Simulation summary

Task: estimate the r2SCAN+rVV10 result for MnTi2Te6 (P-3m1).
Answer: density of states at the Fermi energy including spin-orbit interaction 0.49 per eV per atom

Q: What does r²SCAN give for Ba2Au6InGe (C2/m)?
A: The closest Au–Ge contact distance is 2.59 angstrom, the closest Au–In contact distance is 2.74 angstrom and the closest Ba–Au contact distance is 3.42 angstrom.

Task: estimate the GGA-PBEsol result for GaAl4N5 (Imm2).
Answer: static k value 8.8

Experiment gives CsDyZnSe3 (Cmcm) a density of 5.59 g/cm³ (orthorhombic, 153 K, X-ray density).
Task: estimate the r2SCAN+rVV10 result for CsDyZnSe3 (Cmcm) (remark: 4f levels left out).
Answer: formation energy relative to the convex hull 0.0 meV per atom and crystallographic density Dx 5.61 g/cm³

Task: estimate the HSE06 result for a complex of a Hf-on-Si substitution and a Hf-on-Si substitution (HfSi–HfSi) in β-silicon nitride (P63/m) (remark: some electrons of Hf_Si–Hf_Si(-3) may be the host's own; shallow levels aren't counted).
Answer: most negative thermodynamically stable charge state -3 e

Q: What does r2SCAN+rVV10 with HSE06 band edges give for a N-on-S substitution (NS) in molybdenum sulfide selenide (P-3m1) (defect formation energy minimized over growth conditions)?
A: The charge-state 0 formation energy (EF at the VB maximum) is 1.64 eV and the charge-state -1 formation energy (EF at the VB maximum) is 1.94 eV.

Q: What does GGA-PBEsol give for Mg3La3Pt2Ni (P-62m)?
A: The calculated bandgap energy is 0.00 eV.

Task: estimate the r²SCAN result for Ba4CaO5 (I4/m).
Answer: hole effective mass (harmonic mean over directions) 0.974 m_e

Task: estimate the r²SCAN result for CaMgO2 (Cmc21).
Answer: crystallographic density Dx 3.14 g/cm³, E_hull (compound itself excluded from the hull) 82 meV per atom and E_coh per atom 5.38 eV per atom

Task: estimate the r2SCAN+rVV10 result for BaSeS3 (Pnma).
Answer: Pugh ratio (K/G) 1.70, longitudinal speed of sound 3.81 km s⁻¹, transverse speed of sound 2.19 km s⁻¹, average acoustic velocity 2.43 km s⁻¹, Debye temperature TD 243 K and minimum lattice thermal conductivity 0.51 W m-1 K-1

Q: What does r2SCAN+rVV10 give for Gd3SiI3 (I4132)?
A: The number of electrons in occupied 5d states per Gd atom is 2.2, the barycentre of the filled part of the Gd 5d band referenced to the Fermi energy is -3.04 eV, the number of electrons in occupied 4f states per Gd atom is 7.0, the barycentre of the filled part of the Gd 4f band referenced to the Fermi energy is -6.15 eV, the number of electrons in occupied 3p states per Si atom is 3.1 and the barycentre of the filled part of the Si 3p band referenced to the Fermi energy is -2.15 eV.

Task: estimate the r²SCAN result for MnRu2As (Fm-3m).
Answer: wavelength of the dip in reflectivity 630 nm and reflectivity at the bottom of the spectral dip 47 %

Task: estimate the r2SCAN+rVV10 result for stannite Cu2CdSiTe4 (I-42m).
Answer: ω_max(Γ) without LO-TO splitting 355 1/cm, position of the strongest IR band 322 1/cm, fraction of the total IR intensity in the strongest line 39 %, integrated molar absorption coefficient of the strongest IR line 365 km/mol per formula unit and volume-normalized sum of all IR mode intensities 4.22 km/mol per Å³

Q: What does r²SCAN give for YCu3O4 (Pm-3n)?
A: The calculated bandgap energy is 0.00 eV.

Q: What does HSE06 give for N on O's site next to a vacancy of O in hexagonal La2O3 (P-3m1) (remark: N_O–v_O(+7) has rearranged away from the named sites; N_O–v_O(+7) may not be converged; N_O–v_O(+6) has rearranged away from the named sites; N_O–v_O(+6) may not be converged; a level of N_O–v_O may be missing)?
A: The transition level (7+/6+) above Ev is 0.79 eV and the transition level (7+/6+) below Ec is 4.52 eV.

Task: estimate the r²SCAN result for Sr2LaSbO6 (P21/c).
Answer: optical dielectric constant 3.78, lattice contribution to the static dielectric constant 14.0, refractive index 1.94, linear birefringence 0.017, below-bandgap Fresnel reflectance 0.103 and electronic polarizability αe 17.3 Å³ per formula unit

Q: What does r2SCAN+U give for FrNiO2 (C2/m)?
A: The me* (DOS) is 14 m_e, the effective density of states in the conduction band at 300 K is 1.2e+21 per cm³, the energy offset of the next same-spin conduction band is 0.05 eV, the effective mass of holes is 6.3 m_e, the hole density-of-states effective mass is 12 m_e and the effective density of states for holes at T = 300 K is 1e+21 per cm³.

Task: estimate the r2SCAN+rVV10 result for C12H14CuN4O5 (C2).
Answer: Bader partial charge averaged over Cu sites 1.19 e, Bader partial charge averaged over C sites 0.54 e, Bader partial charge averaged over O sites -1.25 e, Bader partial charge averaged over N sites -1.34 e and Bader partial charge averaged over H sites 0.28 e

Task: estimate the HSE06 result for YIn3S6 (P21/m).
Answer: calculated minimum vertical gap between the valence and conduction bands 2.18 eV and calculated SOC-corrected band gap 1.98 eV

Q: What does r²SCAN give for V2CP MAX phase?
A: The V 3d PDOS at EF (states/eV/V atom) is 0.72, the C 2p PDOS at EF (states/eV/C atom) is 0.072 and the P 3p PDOS at EF (states/eV/P atom) is 0.094.

Q: What does WC give for NbW3Mo2 (P4/mmm)?
A: The calculated bandgap energy is 0.00 eV.

Task: estimate the r2SCAN+rVV10 result for antimony triselenide (P21/c).
Answer: 11 component of the elastic stiffness tensor in Voigt notation 25.1 GPa, 12 component of the elastic stiffness tensor in Voigt notation 5.2 GPa, 13 component of the elastic stiffness tensor in Voigt notation 16.1 GPa, 22 component of the elastic stiffness tensor in Voigt notation 33.3 GPa, 23 component of the elastic stiffness tensor in Voigt notation 11.9 GPa and 33 component of the elastic stiffness tensor in Voigt notation 79.1 GPa

Task: estimate the r²SCAN result for YAg2ScO4 (P-3m1) (temperature: 600 K).
Answer: frequency ω at which the normalized cumulative κL of 100 nm grains reaches 50% 110 1/cm and frequency ω at which the normalized cumulative κL of 100 nm grains reaches 90% 269 1/cm

Q: What does r²SCAN give for Ba2LaInO5 (Cmc21)?
A: The Pugh ratio (K/G) is 2.36, the longitudinal speed of sound is 4.50 km s⁻¹, the transverse speed of sound is 2.34 km s⁻¹, the average acoustic velocity is 2.62 km s⁻¹, the Debye temperature TD is 300 K and the minimum lattice thermal conductivity is 0.76 W m-1 K-1.